hybrid DFT (HSE06) predicts that orthorhombic Sn₃GaN (space group No. 63) has a unit cell volume of 419.7 Å³ and a number of formula units Z of 4.

r²SCAN+rVV10 predicts that Tl2S (space group R3) has a unit cell volume (hexagonal axes, Z = 27) of 2337 Å³.

DFT (PBEsol) predicts that cubic LiCuBe₂ (space group No. 225) has a unit cell volume (Z = 4) of 153.9 Å³ and a volume per atom of 9.620 Å³.

DFT (r2SCAN) gives monoclinic Sr₂HfZrO₆ (space group No. 11) a unit cell volume (20 atoms) of 275.4 Å³.

HSEsol predicts that tetragonal CeB₄ (space group No. 127) has a unit cell volume (20 atoms) of 211.8 Å³ and a volume per atom of 10.59 Å³.

DFT (PBEsol) predicts that hexagonal LuPdSn (space group No. 189) has a unit cell volume of 182.9 Å³ and a number of formula units Z of 3.

MACE-MPA-0 (machine-learned potential) gives orthorhombic KTlCu₂Br₄ (space group No. 23) a unit cell volume (Z = 2) of 547.2 Å³.

r²SCANh predicts that In2GeSe4 (space group C2/m) has a unit cell volume (14 atoms) of 353.1 Å³ and a volume per atom of 25.22 Å³.

DFT (PBE) predicts that cubic SrSbO₃ (space group No. 221) has a unit cell volume (5 atoms) of 75.45 Å³.

DFT (r2SCAN) predicts that orthorhombic K₂MgPb (space group No. 63) has a unit cell volume (Z = 4) of 639.7 Å³.

DFT (r2SCAN) predicts that Cu2Ge3 (space group P63/mmc) has a unit cell volume (Z = 2) of 162.3 Å³.

hybrid DFT (HSE06) gives monoclinic KLiZn₃O₄ (space group No. 8) a unit cell volume of 223.4 Å³ and a number of atoms in the cell of 18.

r²SCAN+D4 gives rhombohedral MnPSe₃ (space group No. 148) a unit cell volume (hexagonal axes, Z = 6) of 706.8 Å³ and a volume per atom of 23.56 Å³.

DFT (r2SCAN) gives cubic CsAgH₂ (space group No. 227) a unit cell volume (Z = 8) of 627.2 Å³.

PET-OMAD-S+D3(BJ) (machine-learned potential) gives rhombohedral CuGaSTe (space group No. 160) a unit cell volume (hexagonal axes, Z = 3) of 256.2 Å³.

r²SCAN+rVV10 predicts that sillenite-type Bi₁₂TiO₂₀ has a unit cell volume (66 atoms) of 1042 Å³.

r²SCAN+SOC gives cubic Y₃InN (space group No. 221) a unit cell volume of 111.2 Å³ and a number of atoms in the cell of 5.

DFT (PBEsol) gives orthorhombic Y₃Cu₄Ge₄ (space group No. 71) a unit cell volume (22 atoms) of 374.7 Å³.

GFN1-xTB (tight binding) gives rhombohedral In₃GaAl₃As₇ (space group No. 160) a unit cell volume (hexagonal axes) of 1015 Å³ and a number of formula units Z of 3.

DFT (PBEsol) predicts that trigonal Zr₂S (space group No. 164) has a unit cell volume of 59.06 Å³ and a number of atoms in the cell of 3.

r²SCAN+rVV10 predicts that monoclinic Na₂HfS₃ (space group No. 12) has a unit cell volume of 489.8 Å³, a number of atoms in the cell of 24 and a volume per atom of 20.41 Å³.

hybrid DFT (HSE06) predicts that trigonal Zr₃TiC₂Sn₂ (space group No. 156) has a unit cell volume (8 atoms) of 136.4 Å³ and a volume per atom of 17.05 Å³.

hybrid DFT (HSE06) gives ZrIn2Al (space group I-4m2) a unit cell volume of 166.1 Å³ and a number of atoms in the cell of 8.

DFT (r2SCAN) gives Ni3RhPt2 (space group P4/mmm) a unit cell volume of 77.46 Å³, a number of formula units Z of 1 and a volume per atom of 12.91 Å³.